| Compound | Space group | Method | Remark | Result |
|---|---|---|---|---|
| Cd4P2IBr | I-42m, #121 | r²SCAN+rVV10 | - | cell volume 480.6 Å³; number of formula units Z 2; volume per atom 30.04 Å³ |
| CsZnP | P-6m2 | PET-OMat-S+D3(BJ) (machine-learned potential) | - | volume of the conventional unit cell (Z = 1) 83.64 Å³ |
| Al2PAs | I-42d, #122 | GFN1-xTB (tight binding) | - | unit-cell volume 343.1 Å³; number of formula units Z 4 |
| Ca3BiClBr2 | P4/mmm, #123 | SCAN | - | volume of the unit cell 224.9 Å³; number of formula units Z 1; volume per atom 32.13 Å³ |
| Rh3H8 | Pm-3m | r2SCAN meta-GGA | - | unit cell volume 74.03 Å³; number of formula units Z 1 |
| V2MnB2 (vanadium manganese boride) | Pnnm, #58 | DFT (PBE) | - | unit cell volume (20 atoms) 188.4 Å³ |
| Ba2Cd6BiSb (barium cadmium bismuth antimonide) | Amm2, #38 | PET-OMat-S (machine-learned potential) | - | volume of the conventional unit cell 615.9 Å³; number of atoms in the cell 20; volume per atom 30.80 Å³ |
| silver fluoride | P6_3/mmc, #194 | r2SCAN meta-GGA | - | cell volume (Z = 2) 56.72 Å³; volume per atom 14.18 Å³ |
| Ba2MgF6 (barium magnesium fluoride) | P-3m1, #164 | r2SCAN meta-GGA | - | unit-cell volume 128.5 Å³; number of formula units Z 1; volume per atom 14.27 Å³ |
| GeSnS3Se | P3m1 | PET-MAD-S 1.6+D3(BJ) (machine-learned potential) | - | unit cell volume (6 atoms) 132.1 Å³ |
| VFeCoPd | Pmmm | r2SCAN meta-GGA | doubtful | volume of the conventional unit cell 51.25 Å³; number of formula units Z 1 |
| Ga3P2As | I-4m2 | DFT (PBEsol) | - | volume of the unit cell (Z = 2) 250.7 Å³ |
| Cd2Si2SbP3 | C2 | r2SCAN meta-GGA | - | unit cell volume (16 atoms) 372.0 Å³ |
| Au3Ga intermetallic | Pm-3m, #221 | WC | - | volume of the unit cell (4 atoms) 68.26 Å³; volume per atom 17.07 Å³ |
| WOsBe intermetallic | Ima2, #46 | r2SCAN meta-GGA | - | conventional cell volume 147.5 Å³; number of formula units Z 4; volume per atom 12.29 Å³ |
| wurtzite-derived cadmium germanium nitride | - | HSE06 hybrid DFT | - | unit cell volume (Z = 4) 209.0 Å³ |